How well do first-principles methods describe Ta4AlC3 MAX phase?

### Heat capacity at 300 K
| source | value | notes |
|---|---|---|
| r²SCAN | 157.6 J/(K mol Ta4AlC3) | calculated |
| expt. | 185 J/(mol K) | heat capacity, β, ceramic, 298 K |

### Transverse speed of sound
| source | value | notes |
|---|---|---|
| r²SCAN | 3.51 km/s | calculated |
| expt. | 3150 m/s, or 3.15 km/s | β |